CHGNet 0.3.0 (machine-learned potential) predicts that orthorhombic AsBiO$_4$ (Cmcm) has a cell volume (24 atoms) of 389.6 Å³ and a volume per atom of 16.23 Å³.